DFT results

- MoTi3C3 [No. 63]: r2SCAN r2SCAN plasma frequency 2.98 eV, r2SCAN resistivity of a square wire of width 8 nm at 300 K 48.9 μΩ·cm, Ziman resistivity ρe-ph at T = 77 K 3.85 μΩ·cm, Drude mean free time of electrons at 300 K from the r2SCAN functional 13.8 fs, phonon-limited temperature coefficient of resistivity α (r2SCAN, 300 K) 0.446 % per K, ratio of the largest to the smallest principal resistivity calculated with r2SCAN 1.53
- Sn5Cu6Y3 [No. 71]: r2SCAN r2SCAN plasma frequency 3.33 eV, r2SCAN resistivity of a square wire of width 8 nm at 300 K 39.9 μΩ·cm, r2SCAN electron-phonon resistivity at 77 K in the Ziman approximation 5.95 μΩ·cm, Drude mean free time of electrons at 300 K from the r2SCAN functional 14.5 fs, phonon-limited temperature coefficient of resistivity α (r2SCAN, 300 K) 0.348 % per K, ratio of the largest to the smallest principal resistivity calculated with r2SCAN 2.16